Simulation summary

FeAl6Ge2 (P-62m) by r2SCAN → number of electrons in occupied 3d states per Fe atom 7.2, Fe 3d-band center vs. EF (occupied states) -2.06 eV, number of electrons in occupied 3p states per Al atom 1.9, Al 3p-band center vs. EF (occupied states) -4.70 eV, number of electrons in occupied 4s states per Ge atom 1.3, Ge 4s-band center vs. EF (occupied states) -8.72 eV
PdAuBi2 (P-3m1) by r2SCAN → mean atoms-in-molecules (AIM) charge on Pd -0.43 e, mean atoms-in-molecules (AIM) charge on Au -0.51 e, mean atoms-in-molecules (AIM) charge on Bi 0.47 e
Ta2NbMo3 (P4/mmm), neutral Mo_Nb, 24-atom supercell, referenced to the pure elements by PET-OMAD-S (machine-learned potential) → formation energy E_f 0.04 eV
Ag2HgGeSSe3(010) slab (Cm), thickness t = 4.1 Å by HSE06 → nearest-neighbor distance averaged over all atoms 2.335 Å, distance between the top and bottom atomic planes of the slab 4.182 Å, smallest interatomic separation 2.258 Å
TlPbCoCl5 (C2/c) by r2SCAN+U+rVV10 shifted to the HSE06 gap → refractive index at 589 nm approximately along c* 1.91, index of refraction at 3° to the a-axis for a wavelength of 589 nm 1.93, refractive index n along [010] at λ = 589 nm 1.97
Sc8P3OS3 (R-3m) by r2SCAN → zz component of the P electric-field-gradient tensor in its principal axis system -0.68 ×10²¹ V/m², ηQ(P) 0.38, zz component of the O electric-field-gradient tensor in its principal axis system 0.50 ×10²¹ V/m², ηQ(O) 0.00, unsigned quadrupole coupling constant (QCC) of O 0.310 MHz, position of the highest-frequency peak in the oxygen NQR spectrum 0.093 MHz
YAl2N3 (Cmc21), calculated at 300 K by r2SCAN → cubic anharmonicity of the forces at classical thermal amplitudes as a percentage of the harmonic term 13, 4ph percentage of the scattering rate of heat-carrying modes 4, percentage contribution of tunneling to thermal conductivity 1
RbBa(CO3)F (P-6m2) by r2SCAN shifted to the HSE06 gap → static refractive index n(0) 1.53, optical permittivity ε_opt 2.34, n at 589 nm 1.54, long-wavelength refractive-index anisotropy 0.089, birefringence value (Δn) at λ = 589 nm 0.094, Abbe number Vd 68
Sb4(P2Se6)3 (P21/c), v_P, crystallographic site 4e, x/a = 0.25, y/b = 0.65, z/c = 0.69 by r2SCAN+rVV10 with HSE06 band edges → (+/−) CTL above the VBM 1.08 eV, (+/−) CTL below the CBM 0.99 eV
a-O-La-Al (20 at.% La and 20 at.% Al, balance O), Ta_La, arithmetic mean over sites by HSE06 (remark: this method failed its lab check; a learned potential made the glass) → defect U_eff, charge state +1 0.34 eV, defect U_eff, charge state 0 0.49 eV
CsThS2F(010) slab (P21/m), thickness t = 4.2 Å by HSE12 → calculated min. direct gap 3.972 eV
Hf3Ni12Zn (P4/mmm) by r2SCAN + spin-orbit coupling → spin magnetization μ₀M 0.07 T